SrCaCd (P4/nmm)
functional: r2SCAN+rVV10
magnetic moment: 0.0 μ_B/atom

ordered Mn2Ga0.5Al0.5N (#187)
functional: optPBE-vdW
magnetic moment: 0.8 μ_B/atom

Dy2MgTiO6 (#14)
functional: r2SCAN meta-GGA
remark: 4f moments left out
magnetic moment: 0.0 μ_B/atom

Y3InAl (#63)
functional: r2SCAN meta-GGA
magnetic moment: 0.0 μ_B/atom